First-principles data

CoBa2SbO6 [C2/m] was studied in r2SCAN+U, where its formation energy per atom equals -2.27 eV/atom.